Crystal & Space group & Functional & Field gradient Vzz (Ti) [×10²¹ V/m²] & Field gradient's asymmetry (Ti) & Quadrupole coupling size (Ti) [MHz] & Highest NQR line (Ti) [MHz] \\
\hline
TiCo6As4 & P-6m2 & DFT-r2SCAN & -0.27 & 0.00 & 1.63 & 0.349 \\